DFT results

- PbReO$_{4}$F (P$\bar{1}$, triclinic): a learned potential, harmonic, on a structure that the potential relaxed and DFT didn't MLIP-predicted lowest ω$_{opt}$(Γ) (< 0 if imaginary) 27 1/cm, highest zone-centre mode wavenumber from an ML force field neglecting LO/TO splitting 1003 1/cm, MLIP-predicted frequency of the softest cell-doubling mode (negative for an unstable mode) 0 1/cm, largest imaginary phonon frequency from a machine-learning potential (given as negative, 0 if none) 0 1/cm, phonon ω$_{max}$ (MLIP) 1011 1/cm, average phonon frequency from a machine-learning interatomic potential 328 1/cm